compound & space group & case & functional & remark & net magnetic moment μ [μB/atom] \\
\hline
LiInUCl6 & P-31c & - & r²SCAN+U & - & 0.2 \\
SrAu2Cd5 & Immm & - & r²SCAN & - & 0.0 \\
KPuO$_2$ & R$\bar{3}$m, rhombohedral & - & r²SCAN+U & - & 0.0 \\
Co2Ni3Pt3Al4 & Pc & 2 + 2 superlattice & r²SCAN & - & 0.3 \\
FeSc2TaS6 & Cmc21 & - & r²SCAN+rVV10 & - & 0.0 \\
Ti4Al & Imma & - & r²SCAN & - & 0.0 \\
CuCrO$_3$ & C2/m, monoclinic & - & r²SCAN+U & - & 0.2 \\
Er$_2$CuGe$_4$O$_{12}$ & P$\bar{1}$, triclinic & - & r²SCAN & 4f moments left out; the magnetic order is undecided & 0.0 \\